{"compound": "Ba(OH)I", "space_group": "Pnma", "system": "I on O's site, in the growth that favours it most", "method": "r2SCAN+rVV10 with HSE06 band edges", "formation energy at the VBM for charge state 0 [eV]": 3.38, "formation energy at the VBM for charge state -1 [eV]": 6.18, "formation energy at the VBM for charge state -2 [eV]": 11.90}